DFT results

KBa4As3O [I4/mcm] was studied in r2SCAN+rVV10, where its me* equals 0.96 m₀.

Within r2SCAN+U, CaMnSnO4 [Imma] is found to have a density of 4.87 g/cm³ and a ΔE vs. competing phases of 76 meV atom⁻¹.